Computed values

BaYF$_5$ (C2/c, #15) was studied in r2SCAN, where its isochoric molar heat capacity at 50 K equals 31.5 J/(mol K), its isochoric molar heat capacity at 100 K equals 81.9 J/(mol K), its isochoric molar heat capacity at 200 K equals 135.8 J/(mol K), its isochoric molar heat capacity at 298 K equals 154.7 J/(mol K), its isochoric molar heat capacity at 600 K equals 169.4 J/(mol K) and its isochoric molar heat capacity at 1000 K equals 172.9 J/(mol K).
AgIn5S8 (P-42m) was studied in r2SCAN+rVV10, where its isochoric molar heat capacity at 50 K equals 115 J/(mol K), its isochoric molar heat capacity at 100 K equals 200 J/(mol K), its isochoric molar heat capacity at 200 K equals 290 J/(mol K), its isochoric molar heat capacity at 298 K equals 319 J/(mol K), its isochoric molar heat capacity at 600 K equals 342 J/(mol K) and its isochoric molar heat capacity at 1000 K equals 346 J/(mol K).